Simulation summary

Calculations on RbBaBiO4 (space group I4mm) with r²SCAN shifted to the HSE06 gap yield a calculated absorption threshold measured from the band-gap energy of 0.43 eV, a direct absorption onset at α = 10 μm⁻¹ of 3.06 eV, a direct optical absorption coefficient α at λ = 589 nm of 0.00 per μm and an ideal solar conversion efficiency of a 0.5 micron thick PV cell without phonon-assisted absorption of 5.1 %.